Calculated properties

Cs2Sc6Se9 in P-31m; r2SCAN; enthalpy of formation: -1.90 eV per atom
AgAsSe2 in P4mm; r2SCAN; electronic density of states at the Fermi level N(EF): 0.039 per eV per atom
Li2PbPuBr8 in P-1; r²SCAN+rVV10; electron effective mass m*: 13.00 m₀
Ti4NbCo in P4/mmm, +6.75% shear strain between [001] and [100]; r2SCAN; lowest optical phonon frequency at Γ (imaginary shown as negative): 92.93 cm⁻¹